First-principles data

formula & space group & theory & theoretical band gap [eV] \\
\hline
RbKTlGa2 & I4/mmm & HSE06 & 0.6 \\
tetragonal Ti2FeRe & P4/mmm & PBEsol & 0.0 \\
monoclinic BaCuN & C2/c & HSE06 & 0.5 \\
orthorhombic Zn(CN)(NH2) & Pmc2_1 & HSE06 & 4.7 \\